DyCuOSe in P4/nmm, tetragonal
functional: r2SCAN
remark: other calculations of this phase find no net moment
net moment per formula unit: 4.99 μB

Li3CuS2 in Ibam, orthorhombic
functional: rev-vdW-DF2
total magnetic moment per formula unit: 0.00 μB

La2Mg3Cd in P63/mmc
functional: r2SCAN
net moment: 0.64 μB/formula unit

Ca2NBr in R-3m, rhombohedral
functional: r2SCAN
magnetic moment: 0.00 μB per formula unit